Calculations on NaCu5 (P6/mmm) with r2SCAN yield a unit cell volume (6 atoms) of 84.90 Å³.
Calculations on C2 N2 S2 (P212121) with rev-vdW-DF2 yield a unit cell volume of 452.5 Å³ and a number of atoms in the cell of 24.
Calculations on rock salt CsH with r2SCAN yield a unit cell volume of 259.7 Å³, a number of formula units Z of 4 and a volume per atom of 32.46 Å³.
Calculations on F13 Sb4 Tl1 (I-4) with PBE yield a unit cell volume (Z = 2) of 653.8 Å³.
With r2SCAN+rVV10, we obtain for Ac1 K1 S4 Sr2 (P2/m) a unit cell volume of 227.2 Å³ and a number of formula units Z of 1.
Calculations on Hg2SSe (P3m1) with PET-OMAD-S (machine-learned potential) yield a volume of the conventional unit cell (4 atoms) of 108.1 Å³.
Calculations on Au3 Li1 Y4 (P4/mmm) with AM05 yield a conventional cell volume of 183.9 Å³ and a number of formula units Z of 1.
Calculations on 1T-PtSe2 (P-3m1) with rev-vdW-DF2 yield a conventional cell volume (Z = 1) of 61.72 Å³.
Calculations on TaN (P-62m) with HISS yield a conventional cell volume of 66.91 Å³ and a number of formula units Z of 3.
Calculations on Al1 As1 In2 P2 (I-4m2) with PBEsol yield a volume of the unit cell (Z = 2) of 293.2 Å³ and a volume per atom of 24.44 Å³.
With SCAN, we obtain for antiperovskite Ba3SnO (Pm-3m) a unit cell volume (Z = 1) of 162.8 Å³ and a volume per atom of 32.56 Å³.
Calculations on As1 Cs2 Tl1 (Amm2) with CAM-B3LYP yield a conventional cell volume (8 atoms) of 364.5 Å³ and a volume per atom of 45.57 Å³.
Calculations on Mg2CdSn2Te5 (R3m) with r2SCAN yield a unit cell volume (hexagonal axes) of 1143 Å³ and a number of atoms in the cell of 30.
Calculations on Cu8 Sc2 Ti1 Zr1 (I4/mmm) with r2SCAN yield a unit cell volume of 348.7 Å³ and a number of formula units Z of 2.
With r2SCAN+rVV10, we obtain for Al(OH)F2·H2O (Cmc21) a unit-cell volume (Z = 4) of 265.3 Å³ and a volume per atom of 8.290 Å³.
Calculations on Ca2MgY3Te3Se3 (Cm) with N12 yield a conventional cell volume of 615.5 Å³, a number of atoms in the cell of 24 and a volume per atom of 25.65 Å³.
With r2SCAN+rVV10, we obtain for Cs1 S3 Se3 (P1) a unit cell volume of 436.1 Å³ and a number of atoms in the cell of 14.
Calculations on wurtzite ZnSe (P63mc) with PBEsol+D3 yield a volume of the conventional unit cell of 89.33 Å³ and a number of atoms in the cell of 4.
Calculations on Cu1 I1 N1 Zn1 (R3m) with SevenNet-0 (machine-learned potential) yield a unit cell volume (hexagonal axes) of 217.9 Å³ and a number of atoms in the cell of 12.
Calculations on Nb4 Ru5 Ta1 (C2/m) with PBEsol yield a unit cell volume of 309.3 Å³ and a number of formula units Z of 2.
With PBEsol+D3, we obtain for zinc blende BP (F-43m) a conventional cell volume (Z = 4) of 92.87 Å³.
Calculations on B1 N1 Ti2 (I41/amd) with r2SCAN yield a cell volume (32 atoms) of 323.2 Å³ and a volume per atom of 10.10 Å³.
Calculations on HfTa3O8 (C2/m) with PBEsol yield a cell volume of 281.6 Å³, a number of atoms in the cell of 24 and a volume per atom of 11.73 Å³.
Calculations on O7 Pb2 Y2 (Fd-3m) with r2SCAN+rVV10 yield a volume of the unit cell of 1206 Å³ and a number of atoms in the cell of 88.